| Crystal | Space group | Method | Increase in Raman shift of the highest-energy Raman-allowed mode under a linear compression of 1% [cm-1] |
|---|---|---|---|
| TiRhPt6BeSi | Imm2 | r2SCAN | 28.5 |